| Compound | Space group | Theory | Remark | Heat of formation [eV per atom] |
|---|---|---|---|---|
| K$_2$CaCdSb$_2$ | P$\bar{4}$m2 | r2SCAN+rVV10 | doubtful: it includes the strain energy of another functional's geometry | -0.8 |